DFT results

r²SCAN with HSE06 band edges predicts that F on O's site in V2WO8 (Cm) (site 2a at 0.0 0 0.62) (remark: further charges may be stable) has a transition level above valence band (+1/0) of 2.42 eV and a transition level below conduction band (+1/0) of 0.24 eV.